With r2SCAN+rVV10, we obtain for Ba₂P₇I [P2₁/m] (T/K = 600) a median MFP of heat-carrying phonons of 9.8 nm, a median group velocity of heat-carrying phonons of 1.9 km s⁻¹ and a thermal-conductivity-weighted median phonon lifetime of 4.9 ps.
Calculations on Zr₂MoAl₃ [R-3m] with DFT (r2SCAN) yield a 4d-projected electron count per Zr site in the occupied bands of 3.0, an occupied Zr 4d band center relative to the Fermi level of -1.69 eV, a 4d-projected electron count per Mo site in the occupied bands of 5.5, an occupied Mo 4d band center relative to the Fermi level of -1.91 eV, a 3p-projected electron count per Al site in the occupied bands of 2.3 and an occupied Al 3p band center relative to the Fermi level of -3.14 eV.
Calculations on a (01-12)-oriented surface of AgSbSe₂ [R-3m] with r2SCAN+D4 yield a surface energy per unit area of 0.39 J m-2.
Calculations on Au₄SnSb [P1] with DFT (r2SCAN) yield a C24 of -1.7 GPa, a C25 of 0.4 GPa, a C26 of 0.0 GPa, a C34 of 2.6 GPa, a C35 of 0.0 GPa and a C36 of 0.2 GPa.
With RPBE, we obtain for a (0001)-oriented surface of NiGaSi [R-3m] an Ead of H using RPBE of 0.07 eV.
With DFT (r2SCAN), we obtain for Ba8PdAg2Au [P2/m] a 5p-projected electron count per Ba site in the occupied bands of 6.0, an occupied Ba 5p band center relative to the Fermi level of -14.66 eV, a 4d-projected electron count per Pd site in the occupied bands of 9.7, an occupied Pd 4d band center relative to the Fermi level of -3.01 eV, a 4d-projected electron count per Ag site in the occupied bands of 9.9 and an occupied Ag 4d band center relative to the Fermi level of -5.22 eV.
Calculations on a Pr dopant on a Lu site in Lu₃B₅O₁₂ [Pmna] (4e position (0.13, 0, 0), grown under conditions most conducive to this defect) with r2SCAN with HSE06 band edges (remark: further charges may be stable) yield a defect formation enthalpy with the Fermi energy at midgap of 0.81 eV.
With hybrid DFT (HSE06), we obtain for Sc6ZrSnO2 [Cm] an atomic volume of 18.7 Å³ per atom.
With DFT (r2SCAN), we obtain for Cu₃Ga₃SiSe₈ [P-4] an ab-plane effective electron mass of 0.15 m₀ and a conduction-band effective mass along c of 0.19 m₀.
Calculations on K2PaTe3 [C2/m] with r2SCAN+rVV10 yield an electron m* at 3° relative to the a axis of 16 m₀, an effective mass of electrons along the crystallographic b axis of 18 m₀ and an electron effective mass at 3° from c* of 37 m₀.
Calculations on C₁₅H₁₀ClNO [P-1] with r2SCAN+rVV10 yield a formation energy relative to the convex hull of 298 meV atom⁻¹, an E_coh of 5.30 eV/atom and a crystallographic density Dx of 1.52 g/cc.
Calculations on Fm-3m Co2FeSi(110) on Fm-3m CoSi2(110) with r2SCAN+rVV10 yield a work of separation of 3.73 J m-2, a shortest interatomic distance across the interface of 2.41 Å and a contact potential difference Φ(film) − Φ(substrate) of 0.0597 eV.
Calculations on GaIrSe₃ [P2₁/m] with r2SCAN+rVV10 yield an average partial charge on gallium by Bader partitioning of 0.98 e, an average partial charge on iridium by Bader partitioning of 0.29 e and an average partial charge on selenium by Bader partitioning of -0.43 e.
With DFT (r2SCAN), we obtain for β-Nb₂N a K0 of 271 GPa.
Calculations on 6H-perovskite Ba₃ZrIr₂O₉ (T/K = 600) with DFT (r2SCAN) yield a κ_lat of 2.4 W/(m·K), an isotopically pure κph of 2.4 W/(m·K), a κph with boundary scattering for 100 nm grains of 2.0 W/(m·K), a phonon thermal diffusivity Dph of 0.86 mm²/s, a constant-volume volumetric heat capacity ρc_v of 2.80 MJ/(m³ K) and a heat-capacity-weighted anharmonic linewidth (% of frequency) of 3.1.
With r2SCAN with HSE06 band edges, we obtain for a N dopant on an O site in K2NiF4-type Ca₂GeO₄ [I4/mmm] (4c position, (x, y, z) = (0, 0.5, 0), growth chemical potentials minimizing the defect's E_form) (remark: further charges may be stable) a defect formation enthalpy with the Fermi energy at midgap of 2.32 eV.